Computed values

half-Heusler ScNiSb, ε_biax = -0.5% in the (111) plane / AM05 / mean electron mass: 0.84 m_e
Hf4Pt3NiGe4 (space group R3m, #160) / r²SCAN / mean electron mass: 1.12 m_e
SiGeO4 (space group I41md) / PBE / mean electron mass: 0.32 m_e
TaNbO5 (space group P2/m, #10) / PBEsol (remark: doubtful) / mean electron mass: 0.65 m_e
zincblende BP, ε_biax = +2.4% in the (001) plane / WC / mean electron mass: 0.30 m_e; vs experimental value: unstrained BP (zincblende, F-43m): electron mass 0.67 m_e (300 K)
zincblende AlAs (space group F-43m, #216), ε_biax = -2.4% in the (110) plane / r²SCAN (remark: doubtful: the result may have an error that comes from the set-up or the analysis) / mean electron mass: 0.32 m_e; vs experimental value: unstrained AlAs (zincblende, F-43m): electron mass 0.35 m_e (X minimum)
NaTlS2 (space group R-3m, #166) / r²SCAN / mean electron mass: 0.41 m_e
ordered Mg0.5Zn0.5Te (space group P-4m2, #115), ε_biax = +1% in the (001) plane / MS2 / mean electron mass: 0.16 m_e
ScAlN2 (space group P-4m2) / PBEsol / mean electron mass: 0.62 m_e
BeZnS2 (space group P3m1, #156), ε_[0001] = +1%, uniaxial / rSCAN / mean electron mass: 0.48 m_e
YScGa2N4 (space group P4mm, #99) / r²SCAN (remark: doubtful) / mean electron mass: 0.33 m_e
NaCrTe2 (space group P-3m1, #164) / r²SCAN / mean electron mass: 0.91 m_e